Computed values

Within r2SCAN, Ti₃Cu₄In₂ [P3̄m1, no. 164] is found to have a nearest neighbours (Cu–Cu) of 2.49 Å, a nearest neighbours (Ti–Cu) of 2.61 Å and a nearest neighbours (Cu–In) of 2.64 Å.
CaMg₂Si₂ [I4/mmm, no. 139] was studied in r2SCAN, where its mean Bader charge (Ca) equals 1.40 e, its mean Bader charge (Mg) equals 1.51 e and its mean Bader charge (Si) equals -2.21 e.